Simulation summary

We ran r²SCAN on Nd2Be2SiO7 (space group P-421m) and found that its frequency of the strongest Raman-active phonon is 292 cm-1 and its average ion-clamped dielectric constant is 3.49. When BaSe<sub>3</sub> (barium triselenide) (space group P-42<sub>1</sub>m) is calculated with r2SCAN+rVV10 and r2SCAN, the frequency of the strongest Raman-active phonon is 239 cm-1, the strongest Raman peak area as % of total spectral area is 44, the absolute Raman scattering efficiency of the strongest line is 8800 ×10⁻⁹ per cm per sr, the total Raman efficiency S<sub>tot</sub> is 20000 ×10⁻⁹ per cm per sr and the average ion-clamped dielectric constant is 7.25. We ran r²SCAN on Na3POS3 (space group Cmc21) and found that its frequency of the strongest Raman-active phonon is 468 cm-1, its strongest Raman peak area as % of total spectral area is 27, its absolute Raman scattering efficiency of the strongest line is 160 ×10⁻⁹ per cm per sr, its total Raman efficiency S<sub>tot</sub> is 590 ×10⁻⁹ per cm per sr and its average ion-clamped dielectric constant is 3.30. We ran r²SCAN on Zn<sub>2</sub>InTaN<sub>4</sub> (space group Pmn2<sub>1</sub>) and found that its frequency of the strongest Raman-active phonon is 811 cm-1, its strongest Raman peak area as % of total spectral area is 31, its absolute Raman scattering efficiency of the strongest line is 430 ×10⁻⁹ per cm per sr, its total Raman efficiency S<sub>tot</sub> is 1400 ×10⁻⁹ per cm per sr and its average ion-clamped dielectric constant is 6.15.